{"formula": "Sr₃Sb₂Te₂S₄", "sg": "R3̄m", "xc": "HSE06 with spin-orbit coupling", "conduction-band density of states mass md* on the n-type side [mₑ]": 0.31, "computed offset of the lowest direct gap above the band gap [eV]": 0.00}